formula	symmetry	method	enthalpy of formation [eV per atom]
La3CuN	Pnma	DFT-r2SCAN	-0.7